LiCePo2 (R-3m) was studied in r2SCAN+rVV10, where its electric field gradient (EFG) Vzz at lithium nuclei equals 0.005 ×10²¹ V/m², its quadrupole asymmetry parameter for lithium equals 0.01, its modulus of the lithium nuclear quadrupole coupling e²Qq/h equals 0.0051 MHz, its highest-frequency Li NQR line equals 0.0026 MHz, its electric field gradient (EFG) Vzz at polonium nuclei equals -0.22 ×10²¹ V/m² and its quadrupole asymmetry parameter for polonium equals 0.32.

Within r2SCAN+rVV10 with HSE06 band edges, the Co2MnSi(111) (Fm-3m)/Al2O3(0001) (R-3c) interface (remark: this method failed a lab check: a barrier's change between two metals on one substrate) is found to have a Schottky barrier to the conduction band of 3.21 eV and a Schottky barrier to the valence band of 4.98 eV.

Mobile electrons in Ba1 Cl1 N3 (No. 11) was studied in r2SCAN with spin–orbit coupling, where its Seebeck coefficient at 900 K and a carrier concentration of 1e+18 cm⁻³ equals -651 μV K⁻¹, its Seebeck coefficient at 900 K and a carrier concentration of 1e+19 cm⁻³ equals -453 μV K⁻¹, its Seebeck coefficient at 900 K and a carrier concentration of 1e+20 cm⁻³ equals -258 μV K⁻¹ and its Seebeck coefficient at 900 K and a carrier concentration of 1e+21 cm⁻³ equals -91 μV K⁻¹.

Al1 In1 S2 Se1 (No. 36) (absolute temperature 600 K) was studied in r2SCAN+rVV10, where its frequency ω at which the normalized cumulative κL reaches 50% equals 38 cm⁻¹ and its frequency ω at which the normalized cumulative κL reaches 90% equals 116 cm⁻¹.

Within r²SCAN, gamma-Zn3(PO4)2 (P21/c) is found to have an electron Fröhlich coupling constant of 3.09, a conduction-band polaron binding energy of 154 meV, an electron-polaron mass m_pol of 0.85 m0, an αh of 7.31 and a mean LO phonon frequency ωLO of 48 meV.

Ta2 Ti1 W1 (No. 123) was studied in GGA-PBEsol, where its elastic stiffness c33 equals 244.5 GPa, its elastic stiffness c44 equals 39.35 GPa, its highest Γ-point phonon frequency of the simulation cell equals 240.8 cm⁻¹, its VRH Poisson's ratio equals 0.389, its vL (polycrystal) equals 4.168 km/s and its speed of sound (shear waves, polycrystal) equals 1.774 km/s.

Within r²SCAN, Cs1 F6 Rb1 Te1 (No. 143) is found to have a stiffness coefficient c15 of -1.2 GPa.

CuIn (P6/mmm) was studied in r²SCAN, where its frequency of the lowest Γ-point optical mode (negative values denote imaginary frequencies) equals 60.48 cm⁻¹, its basal-plane resistivity due to electron-phonon scattering at 300 K equals 9.580 uOhm cm, its ρc (phonon-limited, 300 K) equals 7.264 uOhm cm, its λep equals 0.330 and its electronic mean free path at T = 300 K equals 14.16 nm.